Simulation summary

Within r²SCAN, CdCu2SiTe2S2 (No. 5) is found to have a frequency of the most intense IR-active phonon of 464 cm^-1, an IR intensity of the most intense mode of 554 km/mol, a summed IR intensity ΣI_IR of 1950 km/mol and a wavenumber of the highest-lying longitudinal polar phonon of 483 cm^-1.

Within r2SCAN+U and HSE06, MnCs2F5 (No. 123) is found to have a frequency of the most intense IR-active phonon of 555 cm^-1, an IR intensity of the most intense mode of 714 km/mol, a summed IR intensity ΣI_IR of 1512 km/mol and a wavenumber of the highest-lying longitudinal polar phonon of 600 cm^-1.

LaSb5O12 (R-3m) was studied in r²SCAN, where its frequency of the most intense IR-active phonon equals 641 cm^-1, its IR intensity of the most intense mode equals 5011 km/mol, its summed IR intensity ΣI_IR equals 14219 km/mol and its wavenumber of the highest-lying longitudinal polar phonon equals 812 cm^-1.

Within r²SCAN, SnCuLa3S7 (No. 173) is found to have a frequency of the most intense IR-active phonon of 224 cm^-1, an IR intensity of the most intense mode of 1747 km/mol, a summed IR intensity ΣI_IR of 4999 km/mol and a wavenumber of the highest-lying longitudinal polar phonon of 395 cm^-1.

Within r²SCAN, Pb2OClF (No. 67) is found to have a frequency of the most intense IR-active phonon of 287 cm^-1, an IR intensity of the most intense mode of 658 km/mol, a summed IR intensity ΣI_IR of 2363 km/mol and a wavenumber of the highest-lying longitudinal polar phonon of 463 cm^-1.

Within r²SCAN, Zn2SiO4 (I-42m) is found to have a frequency of the most intense IR-active phonon of 911 cm^-1, an IR intensity of the most intense mode of 1177 km/mol, a summed IR intensity ΣI_IR of 3876 km/mol and a wavenumber of the highest-lying longitudinal polar phonon of 1000 cm^-1.

AlIn3Sb4 (No. 121) was studied in r2SCAN+rVV10 and r2SCAN, where its frequency of the most intense IR-active phonon equals 295 cm^-1, its IR intensity of the most intense mode equals 383 km/mol, its summed IR intensity ΣI_IR equals 1190 km/mol and its wavenumber of the highest-lying longitudinal polar phonon equals 309 cm^-1.

Within r2SCAN+U and HSE06, V4MnNiO12 (No. 5) is found to have a frequency of the most intense IR-active phonon of 668 cm^-1, an IR intensity of the most intense mode of 9265 km/mol, a summed IR intensity ΣI_IR of 19752 km/mol and a wavenumber of the highest-lying longitudinal polar phonon of 1028 cm^-1.

Within r²SCAN, B-type AlP3O9 is found to have a frequency of the most intense IR-active phonon of 966 cm^-1, an IR intensity of the most intense mode of 1490 km/mol, a summed IR intensity ΣI_IR of 9956 km/mol and a wavenumber of the highest-lying longitudinal polar phonon of 1366 cm^-1.

Within r²SCAN, CaPdPt2O6 (Cmmm) is found to have a frequency of the most intense IR-active phonon of 573 cm^-1, an IR intensity of the most intense mode of 1479 km/mol, a summed IR intensity ΣI_IR of 4465 km/mol and a wavenumber of the highest-lying longitudinal polar phonon of 684 cm^-1.

SiO2 (C2/m) was studied in r²SCAN, where its frequency of the most intense IR-active phonon equals 1101 cm^-1, its IR intensity of the most intense mode equals 593 km/mol, its summed IR intensity ΣI_IR equals 2355 km/mol and its wavenumber of the highest-lying longitudinal polar phonon equals 1261 cm^-1.

TiCaSrO4 (No. 107) was studied in r²SCAN, where its frequency of the most intense IR-active phonon equals 41 cm^-1, its IR intensity of the most intense mode equals 2292 km/mol, its summed IR intensity ΣI_IR equals 10276 km/mol and its wavenumber of the highest-lying longitudinal polar phonon equals 774 cm^-1.

Within r2SCAN+U+rVV10 and HSE06, PdMn2O6 (No. 12) is found to have a frequency of the most intense IR-active phonon of 491 cm^-1, an IR intensity of the most intense mode of 4177 km/mol, a summed IR intensity ΣI_IR of 8398 km/mol and a wavenumber of the highest-lying longitudinal polar phonon of 700 cm^-1.

BaAl4Se7 (Pc) was studied in r2SCAN+rVV10 and r2SCAN, where its frequency of the most intense IR-active phonon equals 305 cm^-1, its IR intensity of the most intense mode equals 530 km/mol, its summed IR intensity ΣI_IR equals 3562 km/mol and its wavenumber of the highest-lying longitudinal polar phonon equals 440 cm^-1.

Within r2SCAN+U and HSE06, CoZnCa3O6 (No. 15) is found to have a frequency of the most intense IR-active phonon of 529 cm^-1, an IR intensity of the most intense mode of 1131 km/mol, a summed IR intensity ΣI_IR of 7824 km/mol and a wavenumber of the highest-lying longitudinal polar phonon of 680 cm^-1.

TeO3 (No. 52) was studied in r²SCAN, where its frequency of the most intense IR-active phonon equals 428 cm^-1, its IR intensity of the most intense mode equals 459 km/mol, its summed IR intensity ΣI_IR equals 2854 km/mol and its wavenumber of the highest-lying longitudinal polar phonon equals 844 cm^-1.